r²SCAN, by a search for non-collinear orders gives LiAg4Fe3F14 (R-3m) a M$_{tot}$ (noncollinear) of 0.00 μB per formula unit.
r²SCAN, by a search for non-collinear orders predicts that Fe$_{2}$WO$_{6}$ (R3m, no. 160) has a M$_{tot}$ (noncollinear) of 0.00 μB per formula unit.
r²SCAN+U, by a search for non-collinear orders gives Fe$_{4}$Ge$_{3}$O$_{12}$ (P1, no. 1) a M$_{tot}$ (noncollinear) of 0.00 μB per formula unit.
r²SCAN, by a search for non-collinear orders predicts that K$_{8}$Os$_{3}$Nb$_{5}$O$_{24}$ (I4/mmm, no. 139) has a M$_{tot}$ (noncollinear) of 1.02 μB per formula unit.